DFT results

compound  symmetry  method  E_f [eV per atom]
AuCu3Pd2  P4/mmm  PBEsol  -0.11
GeInNaSe4  I-4  r2SCAN+rVV10  -0.70
Ba8Bi5S  I-4  r2SCAN+rVV10  -1.34
Ge4NbTi4Zr3  Amm2  r2SCAN  -0.75